Computed values

Compound	Symmetry	Method	Result
rhombohedral SrKSCl	R3m, no. 160	r2SCAN meta-GGA	cell volume V (hexagonal axes, 12 atoms) 360.2 Å³
hexagonal In₂SrAs₂	P6₃/mmc, no. 194	r2SCAN+rVV10	cell volume V 280.9 Å³; number of formula units Z 2
AuCu3-type YIn3	Pm-3m	DFT (PBE)	cell volume V (4 atoms) 101.1 Å³
Sr4Se3S	Pm-3m	r2SCAN+D3(BJ)	cell volume V 236.8 Å³; number of formula units Z 1
tetragonal Al₂MnTe₄	I4̄2m, no. 121	HSE06 hybrid DFT	cell volume V 447.9 Å³; number of formula units Z 2
hexagonal Zn₂CuPdBa₄	P6̄m2, no. 187	r2SCAN+rVV10	cell volume V 296.3 Å³; number of formula units Z 1
hexagonal Cu₄LaBa	P6/mmm, no. 191	DFT (PBEsol)	cell volume V (6 atoms) 129.7 Å³
rhombohedral RhTe₆Cl₃	R3̄c, no. 167	r2SCAN+rVV10	cell volume V (hexagonal axes) 1741 Å³; number of formula units Z 6
Sc3SnC	Pm-3m	DFT-LDA	cell volume V 87.32 Å³; number of atoms in the cell 5
trigonal ordered Cd₀.₂₅Zn₀.₇₅O	P3m1, no. 156	r2SCAN meta-GGA	cell volume V (8 atoms) 102.5 Å³
tetragonal CoZnK₂F₆	P4/mmm, no. 123	r2SCAN+U	cell volume V 133.4 Å³; number of atoms in the cell 10; volume per atom 13.34 Å³
C4H2S4	P1	HSE06+D3	cell volume V 153.2 Å³; number of atoms in the cell 10
monoclinic V₂ThO₆	C2/m, no. 12	r2SCAN+U	cell volume V 220.7 Å³; number of formula units Z 2
MnAl	P4/mmm	DFT (PBEsol)	cell volume V (Z = 1) 25.54 Å³; volume per atom 12.77 Å³
K2NaInBr4	P2/m	DFT (PBEsol)	cell volume V 263.7 Å³; number of atoms in the cell 8
tetragonal Ru₂Ir	I4/mmm, no. 139	MS2	cell volume V (Z = 2) 81.43 Å³
cubic Co₇Hf₄Ge₆	Im3̄m, no. 229	DFT (PBEsol)	cell volume V (Z = 2) 467.2 Å³; volume per atom 13.74 Å³
orthorhombic SnCaN₂	Pna2₁, no. 33	HSE06 hybrid DFT	cell volume V 262.9 Å³; number of formula units Z 4
trigonal Al₇YN₈	P3m1, no. 156	DFT (PBEsol)	cell volume V (16 atoms) 179.9 Å³
tetragonal Ta₂PbBaO₆	P4/mmm, no. 123	MACE-MPA-0 (machine-learned potential)	cell volume V (Z = 1) 139.7 Å³; volume per atom 13.97 Å³
yavapaiite-type BaTiP₂O₈	-	r2SCAN meta-GGA	cell volume V 333.1 Å³; number of formula units Z 2
monoclinic Zn₂Hg₄CdBeTe₈	Cm, no. 8	PET-OMat-S (machine-learned potential)	cell volume V (32 atoms) 1056 Å³
triclinic ZnMg₄CdO₆	P1, no. 1	MACE-MPA-0 (machine-learned potential)	cell volume V 154.2 Å³; number of formula units Z 1
ZrTi2NbN4	P2/m	PET-MAD-S 1.6 (machine-learned potential)	cell volume V (Z = 1) 83.78 Å³; volume per atom 10.47 Å³